First-principles data

We ran DFT-r2SCAN on Ba3Se (R-3m) and found that its volume of the conventional unit cell (hexagonal axes) is 646.8 Å³, its number of formula units Z is 3 and its volume per atom is 53.90 Å³.